CaGePRh$_{2}$ (I4mm) | r²SCAN | elastic constant (C11) 216 GPa | elastic constant (C12) 82.7 GPa | elastic constant (C13) 87.5 GPa | elastic constant (C33) 166 GPa | elastic constant (C44) 67.7 GPa | elastic constant (C66) 95.3 GPa
Ca$_{5}$P$_{6}$Sn$_{2}$ (Pbam) | r²SCAN | elastic constant (C44) 24.7 GPa | elastic constant (C55) 28.2 GPa | elastic constant (C66) 45.1 GPa
TiVO4 (Cm) | r²SCAN+U and HSE06 | elastic constant (C11) 201 GPa | elastic constant (C12) 106 GPa | elastic constant (C13) 156 GPa | elastic constant (C22) 333 GPa | elastic constant (C23) 123 GPa | elastic constant (C33) 341 GPa
YFeB2 (Pnma) | r²SCAN | elastic constant (C11) 273 GPa | elastic constant (C12) 48.6 GPa | elastic constant (C13) 67.5 GPa | elastic constant (C22) 323 GPa | elastic constant (C23) 80.6 GPa | elastic constant (C33) 226 GPa
FGaS (P3m1) | r²SCAN+rVV10 | elastic constant (C11) 106 GPa | elastic constant (C12) 36.0 GPa | elastic constant (C13) 19.3 GPa | elastic constant (C33) 40.0 GPa | elastic constant (C44) 12.8 GPa | elastic constant (C14) -0.2 GPa
Y2RhZn2 (C2/c) | r²SCAN | elastic constant (C11) 111 GPa | elastic constant (C12) 57.9 GPa | elastic constant (C13) 63.6 GPa | elastic constant (C22) 109 GPa | elastic constant (C23) 79.5 GPa | elastic constant (C33) 107 GPa
Ti5Bi2 (C2/m) | r²SCAN | elastic constant (C44) 73.3 GPa | elastic constant (C55) 52.3 GPa | elastic constant (C66) 82.3 GPa | elastic constant (C15) -1.8 GPa | elastic constant (C25) 0.3 GPa | elastic constant (C35) -3.3 GPa
CaO$_{7}$P$_{2}$Pd (Imma) | r²SCAN | elastic constant (C11) 97.8 GPa | elastic constant (C12) 46.1 GPa | elastic constant (C13) 43.4 GPa | elastic constant (C22) 147 GPa | elastic constant (C23) 65.2 GPa | elastic constant (C33) 210 GPa
Ag$_{2}$LaMg$_{4}$ (Cmmm) | r²SCAN | elastic constant (C11) 62.8 GPa | elastic constant (C12) 44.7 GPa | elastic constant (C13) 42.1 GPa | elastic constant (C22) 67.4 GPa | elastic constant (C23) 45.1 GPa | elastic constant (C33) 61.8 GPa
VNiRuIr (Pmmm) | r²SCAN | elastic constant (C11) 406 GPa | elastic constant (C12) 238 GPa | elastic constant (C13) 234 GPa | elastic constant (C22) 466 GPa | elastic constant (C23) 187 GPa | elastic constant (C33) 479 GPa
Cu$_{2}$MgSe$_{4}$Si (I$\bar{4}$2m) | r²SCAN | elastic constant (C11) 91.3 GPa | elastic constant (C12) 58.6 GPa | elastic constant (C13) 54.3 GPa | elastic constant (C33) 83.3 GPa | elastic constant (C44) 36.1 GPa | elastic constant (C66) 36.0 GPa
Ni$_{2}$ScZn$_{4}$ (I4/mmm) | r²SCAN | elastic constant (C11) 194 GPa | elastic constant (C12) 132 GPa | elastic constant (C13) 57.9 GPa | elastic constant (C33) 274 GPa | elastic constant (C44) 47.3 GPa | elastic constant (C66) 66.8 GPa
Ga$_{2}$Pd$_{3}$Pt$_{3}$ (Pmmm) | r²SCAN | elastic constant (C11) 255 GPa | elastic constant (C12) 178 GPa | elastic constant (C13) 181 GPa | elastic constant (C22) 261 GPa | elastic constant (C23) 184 GPa | elastic constant (C33) 262 GPa
O$_{5}$PdS$_{2}$ (Cmcm) | r²SCAN+rVV10 | elastic constant (C44) 24.8 GPa | elastic constant (C55) 2.0 GPa | elastic constant (C66) 3.3 GPa
KAlTe2 (I4/mcm) | r²SCAN+rVV10 | elastic constant (C11) 38.0 GPa | elastic constant (C12) 15.1 GPa | elastic constant (C13) 10.8 GPa | elastic constant (C33) 69.2 GPa | elastic constant (C44) 16.2 GPa | elastic constant (C66) 14.1 GPa
AuInSe2 (P-1) | r²SCAN+rVV10 | elastic constant (C11) 64.7 GPa | elastic constant (C12) 23.7 GPa | elastic constant (C13) 16.1 GPa | elastic constant (C22) 55.8 GPa | elastic constant (C23) 14.6 GPa | elastic constant (C33) 45.3 GPa